First-principles data

Calculations on Hg2Br3I (Cm) (at 2 GPa) with rVV10 yield a lowest zone-centre optic mode frequency (negative when imaginary) of 20.25 cm⁻¹.
With PBEsol, we obtain for monoclinic V<sub>5</sub>Pt (C2/m) a lowest zone-centre optic mode frequency (negative when imaginary) of 145.4 cm⁻¹.
Calculations on Cs2KCoH6 (Fm-3m) with r2SCAN yield a lowest zone-centre optic mode frequency (negative when imaginary) of 71.93 cm⁻¹.
With HSE06, we obtain for Sc5Co4Ni (P4/mmm) a lowest zone-centre optic mode frequency (negative when imaginary) of 76.44 cm⁻¹.
Calculations on monoclinic Cs<sub>2</sub>Ga<sub>2</sub>As<sub>2</sub>O (C2/m) (applied [100]–[010] shear of +2.25%) with r2SCAN yield a lowest zone-centre optic mode frequency (negative when imaginary) of 49.27 cm⁻¹.
With HSE06, we obtain for rhombohedral Ti<sub>2</sub>BTe (R-3m) (at the lattice parameters of Hf<sub>2</sub>BTe) a lowest zone-centre optic mode frequency (negative when imaginary) of 75.04 cm⁻¹.
With PBEsol, we obtain for orthorhombic TiIrPtAu (Pmmm) a lowest zone-centre optic mode frequency (negative when imaginary) of 94.18 cm⁻¹.
Calculations on trigonal silver aluminum disulfide (P3m1) (+1% (10-10) biaxial strain, out-of-plane dimension fixed) with PET-OMAD-S (machine-learned potential) yield a lowest zone-centre optic mode frequency (negative when imaginary) of 39.74 cm⁻¹.
With HSE06, we obtain for NbCr2C2N (Amm2) (on the lattice of NbW2C2N) a lowest zone-centre optic mode frequency (negative when imaginary) of 134.4 cm⁻¹.
Calculations on MgSe (P42/mnm) (+1.12% shear strain between [001] and [110]) with PBEsol yield a lowest zone-centre optic mode frequency (negative when imaginary) of 22.41 cm⁻¹, an average lattice thermal conductivity at room temperature of 6.086 W m-1 K-1, an in-plane (⊥ c) lattice thermal conductivity at room temperature of 5.509 W m-1 K-1, a lattice thermal conductivity κ<sub>L</sub> along c at room temperature of 7.241 W m-1 K-1 and an isotropic average of the lattice thermal conductivity tensor at room temperature in the absence of isotopic disorder of 6.272 W m-1 K-1.
Calculations on tetragonal CuCd<sub>2</sub>InS<sub>4</sub> (I-42m) with PBEsol yield a lowest zone-centre optic mode frequency (negative when imaginary) of 61.19 cm⁻¹.
With PET-MAD-S 1.6 (machine-learned potential), we obtain for ScW5 (Cmmm) a lowest zone-centre optic mode frequency (negative when imaginary) of 137.8 cm⁻¹.
Calculations on Nb6CN5 (P-3m1) with HSE06 yield a lowest zone-centre optic mode frequency (negative when imaginary) of 90.36 cm⁻¹.
With PET-OMAD-S (machine-learned potential), we obtain for rhombohedral In<sub>3</sub>Ga<sub>2</sub>AsSb<sub>4</sub> (R3m) a lowest zone-centre optic mode frequency (negative when imaginary) of 26.14 cm⁻¹.
With r2SCAN, we obtain for A15 V3Sn (Pm-3n) (-1.5% uniaxial strain along [110]) a lowest zone-centre optic mode frequency (negative when imaginary) of 89.92 cm⁻¹.
Calculations on MgZn3O4 (Pm) (+1.5% uniaxial strain along [001]) with PBEsol yield a lowest zone-centre optic mode frequency (negative when imaginary) of 87.73 cm⁻¹.
Calculations on cubic NbAlCo<sub>4</sub> (F-43m) with PET-OMat-S (machine-learned potential) yield a lowest zone-centre optic mode frequency (negative when imaginary) of -35.39 cm⁻¹.
With rVV10, we obtain for rhombohedral CdPSe<sub>3</sub> (R-3) a lowest zone-centre optic mode frequency (negative when imaginary) of 30.12 cm⁻¹.
With r2SCAN, we obtain for tetragonal Sr<sub>2</sub>Ca<sub>2</sub>Bi<sub>2</sub>S (I4/mmm) (-4.5% strain applied along the [001] axis) a lowest zone-centre optic mode frequency (negative when imaginary) of 36.51 cm⁻¹.
Calculations on PdTa2Ge2 (C2/m) with MACE-MPA-0 (machine-learned potential) yield a lowest zone-centre optic mode frequency (negative when imaginary) of 63.12 cm⁻¹.
With r2SCAN, we obtain for delafossite copper indium oxide (R-3m) (-0.5% strain applied along the [0001] axis) a lowest zone-centre optic mode frequency (negative when imaginary) of 122.1 cm⁻¹, an average lattice thermal conductivity at room temperature of 30.55 W m-1 K-1, an in-plane (⊥ c) lattice thermal conductivity at room temperature of 26.27 W m-1 K-1, a lattice thermal conductivity κ<sub>L</sub> along c at room temperature of 39.10 W m-1 K-1 and an isotropic average of the lattice thermal conductivity tensor at room temperature in the absence of isotopic disorder of 31.28 W m-1 K-1.
With SevenNet-l3i5 (machine-learned potential), we obtain for cubic TaRuCoZn (F-43m) a lowest zone-centre optic mode frequency (negative when imaginary) of 122.8 cm⁻¹.
With LDA, we obtain for trigonal Mg<sub>2</sub>LaAs<sub>2</sub> (P-3m1) a lowest zone-centre optic mode frequency (negative when imaginary) of 120.9 cm⁻¹.
Calculations on rhombohedral Lu<sub>6</sub>TeS<sub>12</sub> (R-3) (at the lattice parameters of Sc<sub>6</sub>TeS<sub>12</sub>) with PET-OMat-S (machine-learned potential) yield a lowest zone-centre optic mode frequency (negative when imaginary) of 63.93 cm⁻¹.
With PBEsol, we obtain for dreyerite (bismuth orthovanadate) (-0.8% strain applied along the [100] axis) a lowest zone-centre optic mode frequency (negative when imaginary) of 64.48 cm⁻¹.
Calculations on CdPd2Cu (Fm-3m) with AM05 yield a lowest zone-centre optic mode frequency (negative when imaginary) of 144.6 cm⁻¹.
Calculations on Sc4BS3 (Cmmm) with PET-MAD-S 1.6 (machine-learned potential) yield a lowest zone-centre optic mode frequency (negative when imaginary) of 155.8 cm⁻¹.
With r²SCAN+rVV10, we obtain for Nb2Mo2SSe7 (P3m1) a lowest zone-centre optic mode frequency (negative when imaginary) of 15.45 cm⁻¹.
Calculations on tetragonal Ba<sub>2</sub>ZrS<sub>2</sub>Se<sub>2</sub> (I4/mmm) with r2SCAN yield a lowest zone-centre optic mode frequency (negative when imaginary) of 58.43 cm⁻¹, an average lattice thermal conductivity at room temperature of 2.182 W m-1 K-1, an in-plane (⊥ c) lattice thermal conductivity at room temperature of 2.592 W m-1 K-1, a lattice thermal conductivity κ<sub>L</sub> along c at room temperature of 1.363 W m-1 K-1 and an isotropic average of the lattice thermal conductivity tensor at room temperature in the absence of isotopic disorder of 2.205 W m-1 K-1.
Calculations on tetragonal CsRbCd<sub>2</sub>P<sub>2</sub> (P4mm) ((001) biaxial strain, ε = -1.6%) with HSE06 yield a lowest zone-centre optic mode frequency (negative when imaginary) of 59.88 cm⁻¹.
With HSE06, we obtain for SrGa2P2 (R-3m) a lowest zone-centre optic mode frequency (negative when imaginary) of 86.84 cm⁻¹.
With HSE06, we obtain for rhombohedral Pb<sub>4</sub>ZnSe<sub>2</sub>Te<sub>3</sub> (R3m) a lowest zone-centre optic mode frequency (negative when imaginary) of -28.45 cm⁻¹.